First-principles data

We ran r2SCAN on the (001) surface of Ti4VN4 (I4/m) and found that its adsorption energy E_ads of F at the r2SCAN level is -1.929 eV.